According to DFT (LDA), HfNb3S6 in R-3 has a volume of the conventional unit cell (hexagonal axes, Z = 6) of 1200 Å³.

According to r²SCAN+rVV10, Cs3BaBi4O12 in Im-3m has a volume of the conventional unit cell (40 atoms) of 634.4 Å³ and a volume per atom of 15.86 Å³.

According to DFT-r2SCAN, TaMo3 in Immm has a volume of the conventional unit cell of 129.1 Å³ and a number of atoms in the cell of 8.

According to MACE-MPA-0 (machine-learned potential), Rb2HOCl in P21/m has a volume of the conventional unit cell (Z = 2) of 255.4 Å³.